AlGa3N2As2 (space group Pm) by r²SCAN → cell volume per atom 16.4 Å³ per atom
CaZrZn2 (space group P4/mmm) by r²SCAN (remark: metallic, and in good metals electrons carry most of the heat) → K/μ 1.75, vl 4.73 km s⁻¹, S-wave velocity VS 2.70 km s⁻¹, average sound velocity 3.00 km s⁻¹, T_Debye 324 K, κL,min 0.74 W/mK
PuMgRbTe3 (space group P21/m) by r2SCAN+rVV10 shifted to the HSE06 gap → refractive index extrapolated to infinite wavelength 2.28, electronic dielectric constant 5.18, real part of the complex refractive index at 589 nm 2.47, static electronic birefringence 0.207, Δn(589 nm) 0.354, photon energy hν at the 1 per micron onset of direct absorption 2.29 eV
Cd2CaP2 (space group P-3m1), conduction electrons by r2SCAN + spin-orbit coupling → thermoelectric power (TEP) at 300 K with doping of 1e+18 per cubic centimetre -303 μV K⁻¹, thermoelectric power (TEP) at 300 K with doping of 1e+19 per cubic centimetre -162 μV K⁻¹, thermoelectric power (TEP) at 300 K with doping of 1e+20 per cubic centimetre -100 μV K⁻¹, thermoelectric power (TEP) at 300 K with doping of 1e+21 per cubic centimetre -47 μV K⁻¹
InGdBa2Te5 (space group Cmc21) by optB88-vdW (remark: in its own antiferromagnetic order) → magnetic moment per atom 0.00 μB/atom
Al7AgCa2 (space group P-4m2) by r²SCAN → C_abs/V of a small sphere in water (400–700 nm) 9.9 μm²/μm³, C_abs/V of a small sphere in water (700–1350 nm) 4.8 μm²/μm³
La2Pd4Ge3As (space group P-4m2) by r²SCAN → elastic constant C11 155 GPa, elastic constant C12 80.7 GPa, elastic constant C13 103 GPa, elastic constant C33 152 GPa, elastic constant C44 37.0 GPa, elastic constant C66 27.6 GPa
SrBi2Te4 (space group R-3m), (0001) surface by the study of adsorption in HSE06+D4 (starting from r2SCAN+rVV10's structures) → CO adsorption energy (HSE06+D4) -0.11 eV
MgCeK2Te4 (space group P2/m) by r2SCAN+rVV10 → principal component of the electric field gradient at the magnesium site 0.43 ×10²¹ V/m², EFG asymmetry parameter η at the Mg site 0.51, modulus of the magnesium nuclear quadrupole coupling e²Qq/h 2.09 MHz, highest pure quadrupole resonance frequency of magnesium 0.598 MHz
AuBa3Si2 (space group P21/c) by r²SCAN → magnetic moment per atom 0.11 μB/atom
BaIr2As2 (space group C2/c) by r²SCAN → mean Bader basin volume V_Bader of Ba 26.9 Å³, mean Bader basin volume V_Bader of Ir 23.1 Å³, mean Bader basin volume V_Bader of As 19.1 Å³
TaMo3ReS10 (space group Cm) by r2SCAN+D3(BJ) → cell volume per atom 18.0 Å³ per atom
PbCsAsS4 (space group P21) by r2SCAN+rVV10 → mean atoms-in-molecules (AIM) charge on Cs 0.84 e, mean atoms-in-molecules (AIM) charge on Pb 1.14 e, mean atoms-in-molecules (AIM) charge on As 1.20 e, mean atoms-in-molecules (AIM) charge on S -0.79 e
Cu4Sc3Ge2Si2 (space group Immm) by r²SCAN → elastic constant C11 242 GPa, elastic constant C12 78.6 GPa, elastic constant C13 57.6 GPa, elastic constant C22 221 GPa, elastic constant C23 69.5 GPa, elastic constant C33 242 GPa
Ag3PtSc4 (space group P4/mmm) by r²SCAN → CIE L* 68, redness (a*) 9, CIELAB b* (+ yellow, − blue) 9, C* (CIELAB color) 13
P63/mmc Hf2S(0001) on R-3m KHoS2(10-14), fit 2 by r2SCAN+rVV10 (remark: this method failed a lab check: work of separation) → work of interfacial separation 1.18 J/m²